Compound & Symmetry & Theory & Elastic shear modulus [GPa] & Young's modulus (Y) [GPa] & Poisson's ratio (μ) & Density [g/cm^3] & Bulk modulus of elasticity [GPa] & Universal anisotropy \\
\hline
Ta2Ni3Ga & No. 194 & r²SCAN & 95.1 & 249 & 0.31 & 12.7 & 219 & 0.03 \\
half-Heusler HoAuSn & - & r²SCAN & 48.1 & 123 & 0.28 & 10.8 & 92.6 & 0.08 \\